First-principles data

DFT (r2SCAN) run on NaPbBi7Si6O24 [P3, no. 143] finished: net magnetization = 0.00 μB/atom
hybrid DFT (HSE06) run on wurtzite GaN [P63mc], As on N's site next to interstitial F (remark: the host may rearrange around As_N–F_i(+1); As_N–F_i can rearrange into a lower defect; F_i can rearrange into a lower defect) finished: binding energy of the complex for As_N× + F_i• ⇌ (As_N–F_i)• (energy cost of separating the pair) = 1.57 eV
DFT (r2SCAN) run on RbSmP4O12 [C2/c, no. 15], for T = 600 K finished: cubic-to-harmonic force ratio in percent at classical thermal displacements = 18, 4ph percentage of the scattering rate of heat-carrying modes = 28, Wigner coherence term as a percentage of total κL = 51
MS2 run on ScWN3 [P21/m, no. 11] (remark: doubtful: it includes the strain energy of another functional's geometry) finished: formation enthalpy = -0.97 eV atom⁻¹
DFT (LDA) run on Mg2YN [R-3m, no. 166] finished: density of states within about 0.2 eV of the Fermi energy = 0.545 states/eV per atom, Fermi velocity averaged over the Fermi surface = 2.823 10⁵ m/s
DFT (r2SCAN) run on MgCu2 on In2AsP(001) finished: interfacial energy γ = 0.44 J/m²
DFT (r2SCAN) run on SrPt2Ga2 [P4/nmm, no. 129] finished: formation enthalpy = -0.94 eV atom⁻¹
DFT (r2SCAN) run on La2Pt3As [Fmmm, no. 69] finished: ε2^inter(3 eV) = 14, ε2^inter(5 eV) = 8.7
DFT (r2SCAN) run on MoON [I41md, no. 109] finished: volume per atom = 12.6 Å³/atom
r2SCAN+SOC run on La2ZnPdO6 [P21/c, no. 14], holes finished: absolute Seebeck coefficient S(T = 600 K) at doping level N = 1e+18 cm⁻³ = 765 μV K⁻¹, absolute Seebeck coefficient S(T = 600 K) at doping level N = 1e+19 cm⁻³ = 567 μV K⁻¹, absolute Seebeck coefficient S(T = 600 K) at doping level N = 1e+20 cm⁻³ = 370 μV K⁻¹, absolute Seebeck coefficient S(T = 600 K) at doping level N = 1e+21 cm⁻³ = 184 μV K⁻¹
hybrid DFT (HSE06) run on NaSr2AcF8 [Pmmm, no. 47] finished: calculated energy gap = 7.86 eV
B3LYP+SOC run on BeGaAlSe4 [I-4, no. 82], biaxial ε∥ = +0.8%, (001) plane finished: softest optical mode frequency at q = 0 (negative if unstable) = 98.13 cm⁻¹
PET-OMat-S (machine-learned potential) run on Os3Pd4 [C2/m, no. 12] finished: formation enthalpy = 0.18 eV atom⁻¹
r2SCAN with HSE06 band edges run on LiZn(CO3)(OH) [Pmn21, no. 31], zinc on the lithium site, growth conditions giving the lowest defect formation energy finished: ΔHf (EF = E_VBM + Eg/2) = 0.81 eV
DFT (r2SCAN) run on KYO2 [R-3m, no. 166] finished: K phonon band center = 145 cm⁻¹, Y phonon band center = 193 cm⁻¹, O phonon band center = 360 cm⁻¹
DFT (r2SCAN) run on CdCr2GeO6 [R3, no. 146], lattice parameters set to CdCr2SnO6 values finished: net magnetization = 0.60 μB/atom